Q: What does r²SCAN give for the CuZnS2(211) surface [I-42d]?
A: The γ_surf is 0.61 J m⁻².